Calculations on a film of amorphous P2Si2O9 on Ge7Sn with DFT-r2SCAN (remark: a learned potential made the glass; this method failed its lab check) yield a gate dielectric density of 2.057 g/cc and a relative permittivity of the insulating film at optical frequencies of 2.039.